Simulation summary

At the r2SCAN+rVV10 level, C₁₈H₁₂AuS₁₂ in P1̄ shows an elastic stiffness constant C45 of -3.5 GPa, an elastic stiffness constant C46 of -1.4 GPa and an elastic stiffness constant C56 of 3.8 GPa.